DFT results

1. orthorhombic Sc5In2Si2 [Cmce, #64]: r2SCAN distance to the convex hull 53 meV per atom, cohesive energy per atom 4.46 eV atom⁻¹, DOS at E_F 0.84 per eV per atom, bare electronic specific heat coefficient γ 17.82 mJ/(mol K²), density 4.43 g/cm3
2. hexagonal Mo3VS8 [P-6m2, #187]: PBEsol+DMFT electronic heat capacity coefficient 11.99 mJ/(mol K²)
3. monoclinic VP2O7 [C2/c, #15]: r²SCAN+U entropy of lattice vibrations at 50 K 9 J/(mol K), entropy of lattice vibrations at 100 K 34 J/(mol K), entropy of lattice vibrations at 200 K 94 J/(mol K), entropy of lattice vibrations at 298 K 149 J/(mol K), entropy of lattice vibrations at 600 K 278 J/(mol K), entropy of lattice vibrations at 1000 K 391 J/(mol K)
4. BaLaCuS4 [I4mm]: PBEsol+DMFT electronic heat capacity coefficient 4.942 mJ/(mol K²)
5. tetragonal NiRhTaO6 [P4_2nm, #102]: r²SCAN+U heat capacity at 50 K and constant volume 21.6 J/(mol K), heat capacity at 100 K and constant volume 62.1 J/(mol K), heat capacity at 200 K and constant volume 130.5 J/(mol K), heat capacity at 298 K and constant volume 168.3 J/(mol K), heat capacity at 600 K and constant volume 207.0 J/(mol K), heat capacity at 1000 K and constant volume 217.8 J/(mol K)
6. tetragonal Ca2MgIr3Ga4 [P-4m2, #115]: r2SCAN distance to the convex hull 62 meV per atom, cohesive energy per atom 4.44 eV atom⁻¹, DOS at E_F 0.44 per eV per atom, bare electronic specific heat coefficient γ 10.3 mJ/(mol K²), density 8.54 g/cm3, formation energy with SOC -0.569 eV atom⁻¹
7. Mn2Co2NiPtAl2 [P-4m2]: r2SCAN distance to the convex hull 8 meV per atom, cohesive energy per atom 4.78 eV atom⁻¹, DOS at E_F 0.21 per eV per atom, bare electronic specific heat coefficient γ 4.00 mJ/(mol K²), density 8.88 g/cm3, formation energy with SOC -0.593 eV atom⁻¹
8. trigonal LaYAu2Si2 [P-3m1, #164]: r2SCAN distance to the convex hull 0.0 meV per atom, cohesive energy per atom 4.97 eV atom⁻¹, DOS at E_F 0.36 per eV per atom, bare electronic specific heat coefficient γ 5.10 mJ/(mol K²), density 8.54 g/cm3, formation energy with SOC -0.965 eV atom⁻¹
9. Lu3SeS2 [P-3m1], temperature: 300: self-consistent phonons (a learned potential corrected by r²SCAN, on DFT's structure as the potential relaxed it when warm) SCPH phonon entropy S_ph(300 K) from an ML potential with an r²SCAN correction 218.4 J/(mol K), lowest temperature of dynamical stability from SCPH with an r2SCAN-corrected MLIP 0.0 K, lattice anharmonicity σ at 300 K (SCPH with an r²SCAN-corrected force field, zero-point effects omitted) 0.23
10. monoclinic LiBaBO3 [P2_1/c, #14]: r2SCAN heat capacity at 50 K and constant volume 21.0 J/(mol K), heat capacity at 100 K and constant volume 49.8 J/(mol K), heat capacity at 200 K and constant volume 83.4 J/(mol K), heat capacity at 298 K and constant volume 103.2 J/(mol K), heat capacity at 600 K and constant volume 130.8 J/(mol K), heat capacity at 1000 K and constant volume 141.6 J/(mol K)
11. tetragonal ordered Ta0.5Nb0.5Al3 [P4/mmm, #123], SL with (m, n) = (1, 1): PBEsol+DMFT (remark: doubtful: the result may have an error that comes from the set-up or the analysis) electronic heat capacity coefficient 1.556 mJ/(mol K²)
12. Pt3B2 [R-3c]: r2SCAN distance to the convex hull 10 meV per atom, cohesive energy per atom 6.13 eV atom⁻¹, DOS at E_F 0.13 per eV per atom, bare electronic specific heat coefficient γ 1.50 mJ/(mol K²), density 16.41 g/cm3, formation energy with SOC -0.213 eV atom⁻¹
13. monoclinic palladium selenite (PdSeO3) [C2/m, #12]: r²SCAN+rVV10 entropy of lattice vibrations at 50 K 13.0 J/(mol K), entropy of lattice vibrations at 100 K 35.0 J/(mol K), entropy of lattice vibrations at 200 K 76.5 J/(mol K), entropy of lattice vibrations at 298 K 111.0 J/(mol K), entropy of lattice vibrations at 600 K 184.5 J/(mol K), entropy of lattice vibrations at 1000 K 245.0 J/(mol K)
14. tetragonal Ti2Ag [I4/mmm, #139]: r2SCAN distance to the convex hull 0.0 meV per atom, cohesive energy per atom 4.12 eV atom⁻¹, DOS at E_F 0.54 per eV per atom, bare electronic specific heat coefficient γ 3.81 mJ/(mol K²), density 6.60 g/cm3
15. tetragonal Ni6InGaN [P4_2/mmc, #131]: PBEsol+DMFT electronic heat capacity coefficient 13.968 mJ/(mol K²)
16. K6InSn2 [R-3m]: r2SCAN distance to the convex hull 0.0 meV per atom, cohesive energy per atom 1.78 eV atom⁻¹, DOS at E_F 0.36 per eV per atom, bare electronic specific heat coefficient γ 7.56 mJ/(mol K²), density 2.51 g/cm3, formation energy with SOC -0.223 eV atom⁻¹
17. Li2SiO3 [C2/m]: r²SCAN, harmonic, at constant volume lattice specific heat at 298 K in the harmonic approximation (r2SCAN) 95.4 J/(mol K) [experiment: Li2SiO3 (Cmc21): heat capacity 99.1 J/(mol K) (298 K)]
18. TiTa5W4 [P4/mmm]: r2SCAN distance to the convex hull 33 meV per atom, cohesive energy per atom 7.69 eV atom⁻¹, DOS at E_F 0.90 per eV per atom, bare electronic specific heat coefficient γ 21.3 mJ/(mol K²), density 16.51 g/cm3, formation energy with SOC -0.055 eV atom⁻¹
19. orthorhombic Ta2Cr2CoNi [Amm2, #38]: r2SCAN distance to the convex hull 105 meV per atom, cohesive energy per atom 5.44 eV atom⁻¹, DOS at E_F 0.96 per eV per atom, bare electronic specific heat coefficient γ 13.56 mJ/(mol K²), density 12.23 g/cm3, formation energy with SOC -0.064 eV atom⁻¹
20. monoclinic Mg2ScTa3N6 [C2/m, #12]: r2SCAN distance to the convex hull 104 meV per atom, cohesive energy per atom 6.43 eV atom⁻¹, DOS at E_F 0.30 per eV per atom, bare electronic specific heat coefficient γ 8.5 mJ/(mol K²), density 9.48 g/cm3, formation energy with SOC -1.423 eV atom⁻¹
21. cubic V6CoRu [Pm-3, #200]: r2SCAN distance to the convex hull 33 meV per atom, cohesive energy per atom 5.10 eV atom⁻¹, DOS at E_F 0.75 per eV per atom, bare electronic specific heat coefficient γ 14.16 mJ/(mol K²), density 7.52 g/cm3
22. RbF [Pm-3m]: r²SCAN, harmonic band-edge frequency ratio f_upper/f_lower of the first phononic bandgap calculated with r2SCAN (1 if no gap exists) 1, zero-point energy (r2SCAN) 24.0 meV per atom, r2SCAN vibrational entropy at 298 K 80.2 J/(mol K) [experiment: RbF (Fm-3m): standard entropy 72.8 J/(mol K) (298.15 K)]
23. monoclinic Ca3Cu4Sn4 [C2/m, #12]: r2SCAN distance to the convex hull 46 meV per atom, cohesive energy per atom 3.55 eV atom⁻¹, DOS at E_F 0.45 per eV per atom, bare electronic specific heat coefficient γ 11.6 mJ/(mol K²), density 5.65 g/cm3, formation energy with SOC -0.383 eV atom⁻¹
24. trigonal HfVS3Te [P3m1, #156], +1.5% equibiaxial strain in (0001): PBEsol+DMFT electronic heat capacity coefficient 49.110 mJ/(mol K²)
25. Sr2Hf3O8 [C2/m]: r2SCAN heat capacity at 50 K and constant volume 49 J/(mol K), heat capacity at 100 K and constant volume 116 J/(mol K), heat capacity at 200 K and constant volume 208 J/(mol K), heat capacity at 298 K and constant volume 257 J/(mol K), heat capacity at 600 K and constant volume 304 J/(mol K), heat capacity at 1000 K and constant volume 317 J/(mol K)
26. tetragonal ordered W0.75Mo0.25 [P4/mmm, #123]: r2SCAN entropy of lattice vibrations at 50 K 1.8 J/(mol K), entropy of lattice vibrations at 100 K 9.0 J/(mol K), entropy of lattice vibrations at 200 K 22.1 J/(mol K), entropy of lattice vibrations at 298 K 31.2 J/(mol K), entropy of lattice vibrations at 600 K 48.1 J/(mol K), entropy of lattice vibrations at 1000 K 60.7 J/(mol K)
27. Sr3IrZn [Pmmn]: r2SCAN distance to the convex hull 74 meV per atom, cohesive energy per atom 3.01 eV atom⁻¹, DOS at E_F 0.57 per eV per atom, bare electronic specific heat coefficient γ 6.75 mJ/(mol K²), density 5.41 g/cm3, formation energy with SOC -0.195 eV atom⁻¹
28. monoclinic ordered GaP0.25As0.75 [Pm, #6]: PET-OMAD-S (machine-learned potential) minimum optical phonon frequency ω_min at the Γ point (imaginary modes negative) 51.87 cm^-1, average linear thermal expansion coefficient at 300 K 6.234 10⁻⁶/K, thermodynamic Grüneisen parameter γ_th at 300 K 0.722, C_p at 300 K 46.24 J/(mol K), entropy at 298.15 K 63.74 J/(mol K)
29. Fe-substituted Ni2Al3 (1 of 8 Ni sites): r2SCAN relative volume of formation -1.34 %, enthalpy of formation -0.561 eV/atom, energy relative to competing phases 0.022 eV/atom
30. rhombohedral V5C4N [R-3m, #166]: PBEsol+DMFT electronic heat capacity coefficient 21.43 mJ/(mol K²)
31. rhombohedral Mn3Ge2 [R-3m, #166]: r2SCAN distance to the convex hull 64 meV per atom, cohesive energy per atom 3.61 eV atom⁻¹, DOS at E_F 0.41 per eV per atom, bare electronic specific heat coefficient γ 4.80 mJ/(mol K²), density 6.83 g/cm3
32. La2ScSbO7 [Imma]: r2SCAN heat capacity at 50 K and constant volume 33 J/(mol K), heat capacity at 100 K and constant volume 91 J/(mol K), heat capacity at 200 K and constant volume 176 J/(mol K), heat capacity at 298 K and constant volume 218 J/(mol K), heat capacity at 600 K and constant volume 257 J/(mol K), heat capacity at 1000 K and constant volume 268 J/(mol K)